Simulation summary

niobium tetrabromide (NbBr$_4$) (C2/m), T = 600 K; r2SCAN+rVV10; median v$_g$ of heat-carrying phonons along the κ$_{max}$ direction: 1.6 km/s; median lifetime of heat-carrying phonons along the direction of highest thermal conductivity: 2.3 ps
Rb$_3$V$_5$O$_{14}$ (P31m), T = 300 K; r²SCAN; median velocity of the phonons responsible for heat conduction: 2.1 km/s
ZnFeSi2O6 (C2/c), at 600 K; r2SCAN+U; median v$_g$ of heat-carrying phonons along the κ$_{max}$ direction: 2.5 km/s; median lifetime of heat-carrying phonons along the direction of highest thermal conductivity: 2.2 ps
SrY$_2$S$_4$ (Pnma), T = 300 K; r²SCAN; κ-weighted median phonon group velocity for transport along the least conductive direction: 1.9 km/s; median relaxation time τ of the heat carriers in the most thermally resistive direction: 10 ps
RbZnBe$_3$F$_9$ (P$\bar{6}$c2), T = 300 K; r²SCAN; median velocity of the phonons responsible for heat conduction: 2.0 km/s
Ta$_3$AlC$_2$ (P6$_3$/mmc), T = 300 K; r²SCAN; κ-weighted median phonon group velocity for transport along the least conductive direction: 2.1 km/s; median relaxation time τ of the heat carriers in the most thermally resistive direction: 66 ps
CaAsP (Pm), T = 600 K; r²SCAN; median v$_g$ of heat-carrying phonons along the κ$_{max}$ direction: 2.1 km/s; median lifetime of heat-carrying phonons along the direction of highest thermal conductivity: 2.3 ps
chromium disulfide (CrS$_2$) (R3m), T = 600 K; r2SCAN+rVV10; κ-weighted median phonon group velocity for transport along the least conductive direction: 1.4 km/s; median relaxation time τ of the heat carriers in the most thermally resistive direction: 28 ps
Ca$_3$In$_2$As$_4$ (Pnnm), T = 600 K; r2SCAN+rVV10; κ-weighted median phonon group velocity for transport along the least conductive direction: 1.7 km/s; median relaxation time τ of the heat carriers in the most thermally resistive direction: 4.9 ps
lithium tartrate (C$_4$H$_4$Li$_2$O$_6$) (Cc), T = 300 K; r2SCAN+rVV10; median velocity of the phonons responsible for heat conduction: 2.4 km/s
CdAl4As4Se (R3m), at 600 K; r²SCAN; κ-weighted median phonon group velocity for transport along the least conductive direction: 1.8 km/s; median relaxation time τ of the heat carriers in the most thermally resistive direction: 31 ps
thallium pentaphosphide (TlP$_5$) (Pmc2$_1$), T = 300 K; r²SCAN; median v$_g$ of heat-carrying phonons along the κ$_{max}$ direction: 2.1 km/s; median lifetime of heat-carrying phonons along the direction of highest thermal conductivity: 2.1 ps
copper(II) hydrogen selenite (Cu(HSeO$_3$)$_2$) (P2$_1$/c), T = 300 K; r2SCAN+rVV10; median v$_g$ of heat-carrying phonons along the κ$_{max}$ direction: 1.7 km/s
copper selenate (CuSeO$_4$) (C2/c), T = 600 K; r²SCAN; κ-weighted median phonon group velocity for transport along the least conductive direction: 1.5 km/s; median relaxation time τ of the heat carriers in the most thermally resistive direction: 6.3 ps
KEuPdO$_3$ (C2/m), T = 300 K; r²SCAN; κ-weighted median phonon group velocity for transport along the least conductive direction: 1.6 km/s; median relaxation time τ of the heat carriers in the most thermally resistive direction: 13 ps
ZrTeSeS (P21/m), at 300 K; r2SCAN+rVV10; κ-weighted median phonon group velocity for transport along the least conductive direction: 1.5 km/s; median relaxation time τ of the heat carriers in the most thermally resistive direction: 78 ps